| Compound | Symmetry | Theory | Result |
|---|---|---|---|
| Mn-Fe-Co compound MnFe2Co | P3m1 | PET-OMat-S (machine-learned potential) | cell volume 41.24 Å³; number of formula units Z 1; volume per atom 10.31 Å³ |
| manganese gallium carbide Mn3GaC | Pm-3m | r²SCAN+rVV10 | unit-cell volume (5 atoms) 62.15 Å³; volume per atom 12.43 Å³ |
| C3H20N4O10 | Fmm2 | HSE06+D3(BJ) | unit cell volume (Z = 4) 1178 Å³; volume per atom 7.961 Å³ |
| Ca3PN3 | P4/mmm | DFT-PBEsol | unit cell volume (Z = 1) 104.2 Å³; volume per atom 14.89 Å³ |
| strontium lanthanum nickel oxide SrLaNiO4 | I4mm | DFT-r2SCAN | volume of the conventional unit cell (14 atoms) 180.7 Å³; volume per atom 12.91 Å³ |
| scandium thorium nitride Sc8ThN9 | I4/mmm | DFT-r2SCAN | volume of the unit cell (Z = 2) 440.6 Å³ |
| Ga | Fmmm | PBE+D3(BJ) | unit cell volume (8 atoms) 148.7 Å³ |
| lanthanum chromium nickel oxide La2CrNiO6 | R-3 | DFT-r2SCAN | cell volume V (hexagonal axes) 348.9 Å³; number of formula units Z 3; volume per atom 11.63 Å³ |